Calculated properties

crystal & space group & method & result \\
\hline
MgO$_{6}$PdSr$_{3}$ & R$\bar{3}$c & r2SCAN meta-GGA & EFG V$_{zz}$ (Sr) 4.35 ×10²¹ V/m²; strontium electric field gradient (EFG) asymmetry parameter 0.43; magnitude of e²qQ/h at the Sr site 32.0 MHz; highest Sr NQR frequency 5.26 MHz; EFG V$_{zz}$ (Mg) -1.25 ×10²¹ V/m²; magnesium electric field gradient (EFG) asymmetry parameter 0.00 \\
RbNaTlF3 & P21/m & r2SCAN meta-GGA & EFG V$_{zz}$ (Rb) -3.10 ×10²¹ V/m²; rubidium electric field gradient (EFG) asymmetry parameter 0.21; magnitude of e²qQ/h at the Rb site 10.0 MHz; highest Rb NQR frequency 5.04 MHz; EFG V$_{zz}$ (Na) 1.31 ×10²¹ V/m²; sodium electric field gradient (EFG) asymmetry parameter 0.97 \\
O$_{6}$ScY$_{3}$ & Ia$\bar{3}$ & r2SCAN meta-GGA & EFG V$_{zz}$ (O) 2.33 ×10²¹ V/m²; oxygen electric field gradient (EFG) asymmetry parameter 0.30; magnitude of e²qQ/h at the O site 1.44 MHz; highest O NQR frequency 0.426 MHz \\
Ag$_{8}$GaIn$_{4}$ & Pmm2 & r2SCAN meta-GGA & EFG V$_{zz}$ (Ga) -7.55 ×10²¹ V/m²; gallium electric field gradient (EFG) asymmetry parameter 0.26; magnitude of e²qQ/h at the Ga site 31.2 MHz; highest Ga NQR frequency 15.8 MHz \\
Ca$_{2}$Ru$_{2}$SiSn & P4mm & r2SCAN meta-GGA & EFG V$_{zz}$ (Ru) 7.82 ×10²¹ V/m²; ruthenium electric field gradient (EFG) asymmetry parameter 0.18; magnitude of e²qQ/h at the Ru site 86.9 MHz; highest Ru NQR frequency 25.9 MHz; EFG V$_{zz}$ (Sn) -4.27 ×10²¹ V/m²; tin electric field gradient (EFG) asymmetry parameter 0.00 \\
CaPtSc & Pnma & r2SCAN meta-GGA & EFG V$_{zz}$ (Ca) 0.90 ×10²¹ V/m²; calcium electric field gradient (EFG) asymmetry parameter 0.58; magnitude of e²qQ/h at the Ca site 0.891 MHz; highest Ca NQR frequency 0.184 MHz; EFG V$_{zz}$ (Sc) 1.02 ×10²¹ V/m²; scandium electric field gradient (EFG) asymmetry parameter 0.18 \\
C$_{3}$H$_{3}$O$_{2}$N$_{4}$I & P$\bar{1}$ & r2SCAN+rVV10 & EFG V$_{zz}$ (I) 137 ×10²¹ V/m²; iodine electric field gradient (EFG) asymmetry parameter 0.15; magnitude of e²qQ/h at the I site 2283 MHz; highest I NQR frequency 682 MHz \\
CsF$_{3}$H & P2$_{1}$/c & r2SCAN meta-GGA & EFG V$_{zz}$ (Cs) -2.30 ×10²¹ V/m²; cesium electric field gradient (EFG) asymmetry parameter 0.47; magnitude of e²qQ/h at the Cs site 0.191 MHz; highest Cs NQR frequency 0.040 MHz; EFG V$_{zz}$ (H) 1.08 ×10²¹ V/m²; hydrogen electric field gradient (EFG) asymmetry parameter 0.07 \\